| crystal | space group | system | functional | work function φ [eV] | experiment |
|---|---|---|---|---|---|
| IrRuSrAs2(101) surface | I-4m2, tetragonal | As-terminated, with Ir beneath | r²SCAN | 4.27 | - |
| PtPd2Sr2(112) surface | Immm, orthorhombic | - | r²SCAN | 3.08 | - |
| Cr5Se8(001) surface | C2/m, monoclinic | terminated by 2 Se, with 2 Cr beneath | r²SCAN | 5.79 | - |
| barite-type MnBaO4(211) surface | - | - | r²SCAN | 5.48 | - |
| In6MgBa2(10-11) surface | P-3m1, trigonal | terminated by 2 In, with In beneath | r²SCAN | 3.79 | - |
| CaNiSi2 | Cmcm | (010) surface, ending in Ni over 2 Si | r²SCAN | 4.60 | - |
| TiBe4 | I4/mmm | (213) surface | r²SCAN | 4.09 | - |
| Ni2Ce3B2N3(101) surface | I4/mmm, tetragonal | terminated by half a layer of N, with Ce and Ni beneath | r²SCAN | 3.04 | - |
| PrSbTe(100) surface | P4/nmm, tetragonal | terminated by half a layer of PrSbTe, with PrSbTe beneath | r²SCAN+rVV10 | 4.19 | - |
| orthorhombic W2C(010) surface | - | W2C-terminated, with W2C beneath | r²SCAN | 4.65 | W2C (phase not stated): work function 3.8 eV |
| Au2Hf(110) surface | I4/mmm, tetragonal | - | r²SCAN | 4.50 | - |
| MoRu3 | P63/mmc | (10-13) surface | r²SCAN | 4.42 | - |
| VTi2C3(10-10) surface | P63/mmc, hexagonal | - | GGA-PBEsol | 3.93 | - |
| USbAs(110) surface | P4/nmm, tetragonal | - | r²SCAN+rVV10 | 4.32 | - |
| Cu8Sb(110) surface | I4/mmm, tetragonal | film thickness 11.0 Å | MS1 | 4.49 | - |
| sylvanite (AuAgTe4) | - | (102) facet, terminated by 2 Te, with AgAu beneath | r²SCAN+rVV10 | 5.22 | - |
| Sc5AsS4(010) surface | Immm, orthorhombic | - | r²SCAN | 2.85 | - |
| Ag2Te3(001) surface | Immm, orthorhombic | film thickness 14.9 Å | r²SCAN | 5.12 | - |
| rock salt CdTe(100) surface | Fm-3m, cubic | - | r²SCAN+rVV10 | 5.05 | CdTe (F-43m): work function 5.7 eV (p-type, approximate value) |
| B32 AlLi(110) surface | - | AlLi-terminated, with AlLi beneath | r²SCAN | 4.09 | - |
| Al5Ni2RuTi2(101) surface | P4/mmm, tetragonal | film thickness 11.4 Å | HISS | 3.84 | - |
| Nb2Zn3Al | R-3m | (10-11) surface, ending in Zn2Al over Nb | r²SCAN | 4.58 | - |
| HfPd23Sr8O32(100) surface | I-4m2, tetragonal | - | r²SCAN | 3.51 | - |
| Al14Ca13(110) surface | C2/m, monoclinic | Ca-terminated, with Ca and Ca beneath | r²SCAN | 2.47 | - |
| Nb2VAu2 | I4/mmm | (001) surface, 7.6 Å film | HSE | 4.79 | - |
| ordered Ta0.2Nb0.8Mn(101) surface | P4/mmm, tetragonal | film thickness 11.9 Å | r²SCAN | 3.77 | - |
| NbZr3C2N2(11-20) surface | R-3m, rhombohedral | film thickness 6.4 Å | GGA-PBEsol | 3.38 | - |
| ordered Hf0.8Zr0.2S0.2Te1.8 | Cm, monoclinic | freestanding sheet, 2L | LDA | 5.04 | - |
| Ta3HfMg2N6(11-20) surface | P63/mcm, hexagonal | - | r²SCAN | 3.38 | - |
| RuWTa4(110) surface | P4/mmm, tetragonal | film thickness 4.5 Å | r²SCAN+SOC | 4.52 | - |
| Pt3Pd2Sr(30-31) surface | P6/mmm, hexagonal | - | r²SCAN | 4.24 | - |
| AlCa2Si(010) surface | Amm2, orthorhombic | film thickness 19.9 Å | HSE | 3.39 | - |